Simulation summary

[r²SCAN] Ca₄MgGa₃ (P4/mmm, No. 123): lattice constant a = 5.286 Å, lattice constant c = 7.302 Å